With DFT-r2SCAN, we obtain for LaZn3Al intermetallic [Cmme, no. 67] a real part of the dielectric function at 633 nm of 0.07 and an imaginary part of the dielectric function at 633 nm of 21. Calculations on Li3MgZrNb3W4O24 [R3, no. 146] with DFT-r2SCAN yield a volume of 12 Å³ per atom. With DFT-r2SCAN, we obtain for YScS2 (yttrium scandium sulfide) [R-3m, no. 166] a Drude plasma frequency of 6.16 eV, a Fermi-surface rms average of vF of 7.57 ×10⁵ m/s, a ρ0λ product of 10.4 ×10⁻¹⁶ Ω m², a lowest plasma frequency ωp of 6.14 eV, a ħω_p (max) of 6.18 eV and a ρλ product along the best axis of 10.2 ×10⁻¹⁶ Ω m². Calculations on BaNiIrGa intermetallic [R3m, no. 160] with DFT-r2SCAN yield an unscreened Drude ħω_p of 2.49 eV, a lowest principal unscreened plasma frequency of 1.09 eV, a lowest-energy plasmon of 10.74 eV, a −ε1/ε2 at 633 nm of 0.21, an absorptance averaged over the solar spectrum in the opaque limit of 44 % and a luminous transmittance T_lum for a 10 nm thin film of 34 %.